Computed values

Crystal	Symmetry	Method	Result
CsGeCl3	R3m	PET-OMAD-S (machine-learned potential)	cell volume V (hexagonal axes, 15 atoms) 447.1 Å³
Hf2TaW2C5	C2/m	DFT-r2SCAN	unit cell volume (20 atoms) 225.8 Å³